| crystal | space group | method | remark | result |
|---|---|---|---|---|
| vertical SnS/ZrNCl heterostructure of monolayers | - | r²SCAN+rVV10 | unreliable, as it has next to no gap | areal binding energy 13.4 meV/Å^2; van der Waals gap 3.44 angstrom; interface dipole 0.0959 eV |
| LiBa2AgP2 | P-6m2 | r²SCAN+D3(BJ)-ATM+SOC | - | electron effective mass m* 0.45 m_0 |